First-principles data

Compound	Symmetry	Functional	Electron effective mass at 15° from the a axis [mₑ]	Electron effective mass along the b axis [mₑ]	Electron m* at 15° relative to the a–b plane normal [mₑ]
TlAsO$_{2}$	Cc, No. 9	r²SCAN+rVV10	0.45	0.55	0.59